Simulation summary

| crystal | space group | theory | result |
|---|---|---|---|
| Ba₂CaO₃ | P-3m1 | r2SCAN | avg. Bader vol. (Ba) 23.7 Å^3; avg. Bader vol. (Ca) 12.9 Å^3; avg. Bader vol. (O) 17.1 Å^3 |
| LaZn | Pnma | r2SCAN | energy width ΔE of the hyperbolic window 0.00 eV; ⟨ε2^inter⟩ (800–2500 nm) 48 |